Calculated properties

Task: estimate the r2SCAN+rVV10 result for RbK2Br3 in P-3m1.
Answer: convex hull distance ΔE_hull 3 meV/atom, cohesive energy (E_coh) 3.17 eV atom⁻¹ and crystallographic density Dx 3.05 g/cm3

Task: estimate the PBEsol result for ScAuS2 in P3m1.
Answer: min. optical phonon freq. at Γ (imag. as negative) -50.60 cm-1

Task: estimate the r2SCAN result for CaNi3Al2 in P6/mmm.
Answer: bare conduction-electron plasma energy Ep 5.01 eV, minimum principal-axis bare plasma energy ħω_p,min 2.71 eV, ħω of the lowest plasmon 11.67 eV, plasmonic FOM (−Re ε/Im ε) at 633 nm 1.2, solar-weighted absorptance of an optically thick sample 34 % and visible light transmittance of a 10 nm film 47 %

Q: What does r2SCAN give for ScRhZn in Cmcm?
A: The formation energy per atom is -0.75 eV atom⁻¹.

Q: What does r2SCAN give for Cu6InO8Cl in Fm-3m?
A: The interband contribution to ε2 at 0.5 eV is 16, the interband contribution to ε2 at 0.75 eV is 9.3, the interband contribution to ε2 at 1 eV is 5.6, the interband contribution to ε2 at 1.25 eV is 3.1, the interband contribution to ε2 at 1.5 eV is 3.5 and the interband contribution to ε2 at 2 eV is 5.9.

Q: What does HSE06+SOC give for free carriers (electrons) in CsYCdSe3 in Cmcm?
A: The maximum PF/τ at 300 K is 7.8 ×10¹⁰ W/(m K² s), the maximum PF/τ at 600 K is 22 ×10¹⁰ W/(m K² s) and the maximum PF/τ at 900 K is 38 ×10¹⁰ W/(m K² s).

Q: What does r2SCAN give for the (210) surface of FeCo4 in I4/m?
A: The workfunction is 4.60 eV.

Q: What does r2SCAN give for YPt2Si2 in Fmmm?
A: The smallest silicon–silicon separation d_min is 2.34 Å, the distance between the nearest platinum and silicon atoms is 2.46 Å and the distance between the nearest yttrium and silicon atoms is 3.03 Å.

Task: estimate the r2SCAN result for Ti6ZnSn in P-6m2.
Answer: interband contribution to ε2 at 0.5 eV 83, interband contribution to ε2 at 0.75 eV 61, interband contribution to ε2 at 1 eV 48, interband contribution to ε2 at 1.25 eV 36, interband contribution to ε2 at 1.5 eV 25 and interband contribution to ε2 at 2 eV 24

Q: What does r2SCAN+SOC give for p-type transport in Ca3P6O6N8 in P-3?
A: The maximum PF/τ at 300 K is 9.3 ×10¹⁰ W/(m K² s), the maximum PF/τ at 600 K is 18 ×10¹⁰ W/(m K² s) and the maximum PF/τ at 900 K is 23 ×10¹⁰ W/(m K² s).

Task: estimate the r2SCAN+rVV10 result for KYCuBr6 in C2.
Answer: convex hull distance ΔE_hull 56 meV/atom, cohesive energy (E_coh) 3.53 eV atom⁻¹ and crystallographic density Dx 3.81 g/cm3

Task: estimate the r2SCAN+rVV10 result for Hg2Cd2ZnSe5 in I-4m2.
Answer: electron effective mass in the ab plane 0.047 m_e and me* along c 0.062 m_e

Task: estimate the r2SCAN+DMFT at 600 K with a fixed double counting result for VPdAu3 in Cm (double counting: fixed, bands: r2scan, kelvin: 600).
Answer: magnetic-ion share of the DMFT DOS at the gap edge where that share is smaller (0 if gapless or if a wide band sets the gap) 0.00 %

Q: What does r2SCAN+rVV10 give for the (101) surface of Na3Cd5 in I-4m2?
A: The surface energy per unit area is 0.43 J m-2.

In experiments on Na2BaTi2Si4O14 (Ima2), the density is 3.432 g/cm³ (batisite).
Task: estimate the r2SCAN result for Na2BaTi2Si4O14 in Ima2.
Answer: convex hull distance ΔE_hull 15 meV/atom, cohesive energy (E_coh) 6.18 eV atom⁻¹ and crystallographic density Dx 3.48 g/cm3

Task: estimate the r2SCAN result for Mn5Ge2 in Ibam (at 300 K).
Answer: frequency at 50% cumulative lattice thermal conductivity 68 cm-1 and frequency at 90% cumulative lattice thermal conductivity 183 cm-1